Calculated properties

Mg2FeTeO6 (P1, no. 1), at 300 K / r2SCAN+U / median mean free path (MFP) of heat-conducting phonons 39 nm / v_median of heat-carrying phonons 3.6 km s⁻¹ / median phonon scattering time for heat-carrying modes 9.3 ps
ScWN3 (P21/m, no. 11), at 600 K / r2SCAN / median mean free path (MFP) of heat-conducting phonons 37 nm / v_median of heat-carrying phonons 3.1 km s⁻¹ / median phonon scattering time for heat-carrying modes 10 ps
half-Heusler ZrPtSn, at 300 K / r2SCAN / median mean free path (MFP) of heat-conducting phonons 62 nm / v_median of heat-carrying phonons 2.2 km s⁻¹ / median phonon scattering time for heat-carrying modes 25 ps
Sr2FeCrAsO3 (P4/nmm), at 600 K / r2SCAN / median mean free path (MFP) of heat-conducting phonons 17 nm / v_median of heat-carrying phonons 2.7 km s⁻¹ / median phonon scattering time for heat-carrying modes 5.6 ps
Sr3SeO6 (P21/c, no. 14), at 300 K / r2SCAN / median mean free path (MFP) of heat-conducting phonons 7.9 nm / v_median of heat-carrying phonons 2.7 km s⁻¹ / median phonon scattering time for heat-carrying modes 2.6 ps
C54 TiSi2 (Fddd), at 600 K / r2SCAN / median mean free path (MFP) of heat-conducting phonons 16 nm / v_median of heat-carrying phonons 4.0 km s⁻¹ / median phonon scattering time for heat-carrying modes 4.0 ps
CsLuS2 (P63/mmc, no. 194), at 600 K / r2SCAN+rVV10 / median mean free path (MFP) of heat-conducting phonons 13 nm / v_median of heat-carrying phonons 2.0 km s⁻¹ / median phonon scattering time for heat-carrying modes 6.7 ps
Y3BiO6 (R-3, no. 148), at 300 K / r2SCAN / median mean free path (MFP) of heat-conducting phonons 24 nm / v_median of heat-carrying phonons 2.5 km s⁻¹ / median phonon scattering time for heat-carrying modes 8.1 ps
spinel ZnSc2Se4, at 600 K / r2SCAN / median mean free path (MFP) of heat-conducting phonons 39 nm / v_median of heat-carrying phonons 2.3 km s⁻¹ / median phonon scattering time for heat-carrying modes 15 ps
EuPSe3 (P21/c, no. 14), at 300 K / r2SCAN+rVV10 / median mean free path (MFP) of heat-conducting phonons 29 nm / v_median of heat-carrying phonons 1.8 km s⁻¹ / median phonon scattering time for heat-carrying modes 15 ps
BaSrAuN (Cmcm, no. 63), at 300 K / r2SCAN+rVV10 / median mean free path (MFP) of heat-conducting phonons 3.4 nm / v_median of heat-carrying phonons 1.5 km s⁻¹ / median phonon scattering time for heat-carrying modes 2.4 ps
Ca3P2 (C2/m, no. 12), at 600 K / r2SCAN+rVV10 / median mean free path (MFP) of heat-conducting phonons 13 nm / v_median of heat-carrying phonons 3.4 km s⁻¹ / median phonon scattering time for heat-carrying modes 3.5 ps